Within r²SCAN with HSE06's opening, a-SiO2/largely crystalline HfO2 with a dipole layer of mixed oxide, 75% Ti plus 25% Mo (remark: a learned potential made the glass) is found to have a computed slab Eg of 3.521 eV.